Simulation summary

PBEsol predicts that CuIn2 in Fm-3m has a conventional cell volume (Z = 4) of 245.2 Å³. rigid-ion Morse (force field) predicts that O3SrTi in P4mm (remark: doubtful) has a volume of the unit cell of 60.36 Å³, a number of formula units Z of 1 and a volume per atom of 12.07 Å³. PBEsol predicts that GeMgO3 in Cm has a unit cell volume of 217.6 Å³, a number of formula units Z of 4 and a volume per atom of 10.88 Å³. r2SCAN predicts that AlLu3N2 in P63/mmc has a conventional cell volume of 199.6 Å³ and a number of formula units Z of 2. LDA predicts that AlBiO2S in P4mm has a unit cell volume (5 atoms) of 74.84 Å³ and a volume per atom of 14.97 Å³. r2SCAN gives AlN4P4Sb7 in P3m1 a unit cell volume of 400.6 Å³ and a number of atoms in the cell of 16. r2SCAN gives Na4U3ZrN8 in R-3m a conventional cell volume (hexagonal axes, 48 atoms) of 694.1 Å³ and a volume per atom of 14.46 Å³. HSE06 predicts that Pt2VW in Cmmm has a unit cell volume (8 atoms) of 116.1 Å³ and a volume per atom of 14.52 Å³. PBEsol predicts that NiSi2Ti in Pmmn has a unit cell volume of 104.1 Å³ and a number of formula units Z of 2. r²SCAN+rVV10 predicts that InLaSe3 in Pnma has a conventional cell volume (20 atoms) of 498.0 Å³. r2SCAN predicts that FeNi in Pm-3m has a conventional cell volume (Z = 1) of 22.95 Å³ and a volume per atom of 11.47 Å³. r2SCAN predicts that AuNi2Pd6 in C2/m has a cell volume (18 atoms) of 260.3 Å³. PET-OMAD-S (machine-learned potential) predicts that AuHfIn in F-43m has a unit cell volume of 260.7 Å³ and a number of formula units Z of 4. r²SCAN+rVV10 predicts that Cl2Gd in P2/c has a conventional cell volume of 157.9 Å³ and a number of formula units Z of 2. PET-OMAD-S (machine-learned potential) gives MgRu4Zr in F-43m a cell volume V (Z = 4) of 377.4 Å³. r²SCAN+rVV10 gives Te4TiW in Pmn21 a volume of the conventional unit cell (Z = 2) of 310.7 Å³. PBE gives RuNiSi in F-43m a unit cell volume (12 atoms) of 167.6 Å³ and a volume per atom of 13.97 Å³. optB88-vdW predicts that NbSe2 in P63/mmc has a cell volume of 135.4 Å³ and a number of atoms in the cell of 6. PBEsol gives GePtSiV in P4mm a volume of the conventional unit cell of 56.99 Å³ and a number of formula units Z of 1. SG4 predicts that Y3Au2Cu3 in P-62m has a unit-cell volume (8 atoms) of 159.0 Å³. r2SCAN predicts that CaLaCu in Cmcm has a volume of the conventional unit cell (Z = 4) of 371.9 Å³. Tersoff (force field) predicts that Ge2Si in C2/m has a unit-cell volume (24 atoms) of 521.1 Å³. HSE06 predicts that InAlP2 in P3m1 has a volume of the conventional unit cell of 91.68 Å³ and a number of atoms in the cell of 4. r²SCAN+U gives Ca2FeNb3Nd2O14 in P2/c a conventional cell volume of 567.6 Å³, a number of formula units Z of 2 and a volume per atom of 12.90 Å³.